Calculations on As2Te2S (R-3m, #166) with r2SCAN+rVV10 yield a unit-cell volume (hexagonal axes) of 385.7 Å³ and a number of atoms in the cell of 15. With PBEsol, we obtain for TaNbC2 (P4/nmm, #129) a unit-cell volume of 87.84 Å³ and a number of formula units Z of 2. Calculations on In2GaAl2P5 (R3m, #160) with GFN1-xTB (tight binding) yield a unit-cell volume (hexagonal axes, 30 atoms) of 704.0 Å³ and a volume per atom of 23.47 Å³. Calculations on Nb2Mo2CN3 (P3m1, #156) with PBEsol yield a unit-cell volume of 83.22 Å³ and a number of atoms in the cell of 8. With r2SCAN, we obtain for Y15TiGe16O56 (Cm, #8) a unit-cell volume of 1940 Å³ and a number of atoms in the cell of 176. Calculations on C14H24Ge2 (C2/m, #12) with HSE06+D3 yield a unit-cell volume of 802.0 Å³ and a number of formula units Z of 2. Calculations on Ti4InGeC2 (P-6m2) with SevenNet-0 (machine-learned potential) yield a unit-cell volume of 114.7 Å³, a number of atoms in the cell of 8 and a volume per atom of 14.34 Å³. Calculations on Ti2Hg2N (P-3m1, #164) with r2SCAN yield a unit-cell volume (Z = 1) of 78.15 Å³. With MACE-MPA-0 (machine-learned potential), we obtain for Pb8Sn2SeS5Te4 (Amm2) a unit-cell volume of 1222 Å³ and a number of formula units Z of 2. Calculations on Ca2SnSiAs4 (I-4, #82) with r2SCAN yield a unit-cell volume of 428.3 Å³, a number of atoms in the cell of 16 and a volume per atom of 26.77 Å³. With r2SCAN, we obtain for Hf2MnFe5B2 (P4/mbm, #127) a unit-cell volume (Z = 2) of 235.4 Å³. Calculations on Ni2HfGa (P63/mmc, #194) with r2SCAN yield a unit-cell volume of 113.0 Å³ and a number of atoms in the cell of 8. Calculations on SrAl6 (Cmmm) with PBEsol yield a unit-cell volume (Z = 2) of 285.0 Å³ and a volume per atom of 20.36 Å³. With SG4, we obtain for Ta6AgAu (Pm-3, #200) a unit-cell volume (8 atoms) of 139.3 Å³. Calculations on CaS3 (P-421m, #113) with r2SCAN yield a unit-cell volume (Z = 2) of 164.3 Å³. With r2SCAN, we obtain for In3As2P (Cmc21) a unit-cell volume of 660.7 Å³, a number of atoms in the cell of 24 and a volume per atom of 27.53 Å³. Calculations on BaSrTi2O6 (Amm2) with PET-MAD-S 1.6 (machine-learned potential) yield a unit-cell volume (20 atoms) of 249.2 Å³. Calculations on Ag4O3 (I41/amd, #141) with r2SCAN yield a unit-cell volume (Z = 4) of 450.5 Å³. With r2SCAN, we obtain for wurtz-kesterite Li2ZnSnSe4 a unit-cell volume of 398.2 Å³ and a number of atoms in the cell of 16. With PBE+D3, we obtain for rocksalt LaAs (Fm-3m, #225) a unit-cell volume of 233.0 Å³ and a number of formula units Z of 4. With PBE+D3(BJ), we obtain for VSe2 (P-3m1) (remark: not the ground state) a unit-cell volume of 56.40 Å³ and a number of atoms in the cell of 3. Calculations on chalcopyrite ZnSiP2 with HSE06+D3 yield a unit-cell volume (16 atoms) of 294.6 Å³ and a volume per atom of 18.41 Å³. Calculations on ZnIn2Se4 (Cm, #8) with rev-vdW-DF2 yield a unit-cell volume of 374.3 Å³ and a number of atoms in the cell of 14. With PBEsol, we obtain for HfTiO4 (P21212, #18) a unit-cell volume of 134.5 Å³ and a number of atoms in the cell of 12.